Computed values

When PbTaNO$_2$ [Imma, No. 74] is calculated with HSE06, the density is 10.84 g/cm^3, the average nearest-neighbor distance ⟨d$_{NN}$⟩ is 2.182 Å, the lattice parameter a is 5.767 Å, the unit-cell parameter b is 7.981 Å, the lattice parameter c is 5.781 Å and the mean Pb-site bond distance (CN = 12) is 2.865 Å.

When Li$_2$SnS$_3$ [C2/c, No. 15] is calculated with r2SCAN, the density is 3.47 g/cm^3, the formation energy with respect to competing phases is 8 meV atom⁻¹ and the E$_{coh}$ is 3.59 eV/atom. As measured, it has a density of 3.507 g/cm³ (monoclinic, X-ray density).

When Mo$_3$Se$_2$S$_4$ [P$\bar{6}$m2, No. 187] is calculated with r2SCAN+rVV10, the density is 5.44 g/cm^3.

When YZrNi$_2$Al [Imm2, No. 44] is calculated with r2SCAN, the density is 6.222 g/cm^3, the average nearest-neighbor distance ⟨d$_{NN}$⟩ is 2.593 Å, the lattice parameter a is 4.067 Å, the unit-cell parameter b is 5.295 Å, the lattice parameter c is 8.043 Å and the Ni–neighbour distance averaged over the 10 closest atoms is 2.734 Å.

When HfZn$_2$Sn [P4/mmm, No. 123] is calculated with r2SCAN, the density is 9.99 g/cm^3, the formation energy with respect to competing phases is 13 meV atom⁻¹, the E$_{coh}$ is 3.36 eV/atom and the total DOS at the Fermi energy is 0.30 per eV per atom.

We ran vdW-DF-cx on NbGeSb [P4/nmm, No. 129] and found that its density is 8.45 g/cm^3, its formation energy with respect to competing phases is -31 meV atom⁻¹ and its total DOS at the Fermi energy is 0.27 per eV per atom.

We ran r2SCAN+U on CoMnO$_2$(BO$_3$) [P$\bar{1}$, No. 2] and found that its density is 5.03 g/cm^3 and its formation energy with respect to competing phases is 52 meV atom⁻¹.

We ran r2SCAN on La$_2$MoO$_6$ [I$\bar{4}$2m, No. 121] and found that its density is 5.23 g/cm^3, its formation energy with respect to competing phases is 84 meV atom⁻¹ and its E$_{coh}$ is 6.49 eV/atom.

When BiCuInSe4 [C2/m] is calculated with r2SCAN+rVV10, the density is 6.29 g/cm^3, the formation energy with respect to competing phases is 94 meV atom⁻¹, the E$_{coh}$ is 3.25 eV/atom and the total DOS at the Fermi energy is 0.53 per eV per atom.

When melt-quenched amorphous aluminum hafnium oxide (Hf/(Al+Hf) = 0.35) is calculated with r2SCAN+rVV10 (remark: a learned potential made the glass), the density is 5.86 g/cm^3.

We ran r2SCAN on Ca$_2$Sn$_3$O$_8$ [R$\bar{3}$m, No. 166] and found that its density is 5.18 g/cm^3, its formation energy with respect to competing phases is 27 meV atom⁻¹ and its E$_{coh}$ is 5.15 eV/atom.

We ran r2SCAN+rVV10 on melt-quenched amorphous AlBLaON (25.7 at.% Al, 11.1 at.% B, 7.5 at.% La, 34.6 at.% O and 21.2 at.% N) (remark: a learned potential made the glass) and found that its density is 3.736 g/cm^3, its E is 120.391 GPa, its mean cation coordination number is 4.342, its average bond length d$_{avg}$ is 1.957 Å and its ΔE$_f$ is -2.425 eV/atom.